First-principles data

At the r²SCAN level, the Co-Ru compound CoRu (space group Pmma, no. 51) shows a volume of the conventional unit cell (4 atoms) of 48.52 Å³.

At the r²SCAN level, Fe2Al2Si3 (space group Fmm2) shows a volume of the conventional unit cell (56 atoms) of 725.8 Å³.

According to r²SCAN, the Rb-La-Pt compound RbLaPt4 (space group R-3m, no. 166) has a volume of the conventional unit cell (hexagonal axes, 36 atoms) of 739.4 Å³.

According to r2SCAN+rVV10, the rubidium beryllium fluoride RbBeF3 (space group Pnma, no. 62) has a volume of the conventional unit cell (Z = 4) of 306.2 Å³.

At the GFN1-xTB (tight binding) level, pseudobrookite MgTi2O5 shows a volume of the conventional unit cell of 318.3 Å³ and a number of formula units Z of 4.

At the r2SCAN+rVV10 level, WPt4S7Se3 (space group P3m1, no. 156) shows a volume of the conventional unit cell (15 atoms) of 295.4 Å³.

At the HSE06 level, the Cu-Sn compound Cu3Sn (space group I4/mmm, no. 139) shows a volume of the conventional unit cell (Z = 2) of 115.6 Å³ and a volume per atom of 14.45 Å³.

According to PBEsol, defect chalcopyrite ZnGa2S4 (space group I-4) has a volume of the conventional unit cell (14 atoms) of 285.7 Å³.